When rhombohedral VCo₂Ni (No. 166) is calculated with r²SCAN, the volumetric mass density is 8.69 g cm⁻³.
We ran r2SCAN+rVV10 on 62.3HfO₂–22.7Y₂O₃–7.1Al₂O₃–7.8TiO₂ glass (mol%) (remark: a learned potential made the glass) and found that its specific mass is 7.14 g cm⁻³.
We ran r2SCAN+rVV10 on Ge₁₃Sb₉Te₇₈ glass (remark: a learned potential made the glass) and found that its specific mass is 5.61 g cm⁻³.
We ran r2SCAN+rVV10 on trigonal Bi₂PtO₆ (No. 150) and found that its volumetric mass density is 9.56 g cm⁻³, its energy above the convex hull of competing phases is 33 meV atom⁻¹ and its atomisation energy per atom is 4.17 eV per atom.